formula  space group  case  functional  result  experiment
Sb₄Te₃  R3̄m, no. 166  at 300 K  r2SCAN+rVV10  cubic-to-harmonic force ratio in percent at classical thermal displacements 21; percent of heat-carrying phonon scattering due to four-phonon processes 13; percentage of lattice thermal conductivity from wave-like tunnelling 9  -
C₃Si₇  R3m, no. 160  -  MS-B86bl  mean atomic volume 13 Å^3/atom  -
Tl₃Sc₂InTe₆  C2/m, no. 12  -  r2SCAN+rVV10  mean Bader basin volume V_Bader of Tl 31.3 Å³; mean Bader basin volume V_Bader of Sc 12.1 Å³; mean Bader basin volume V_Bader of In 19.7 Å³; mean Bader basin volume V_Bader of Te 40.3 Å³  -
InAs  -  -  LAK  incompressibility 52 GPa  bulk modulus 60 GPa (zincblende)